{"compound": "BaCdOTe", "space_group": "R3m", "system": "(11-20) surface", "method": "r2SCAN", "H2 adsorption energy ΔE_ads in the molecular state from r2SCAN [eV]": -0.08}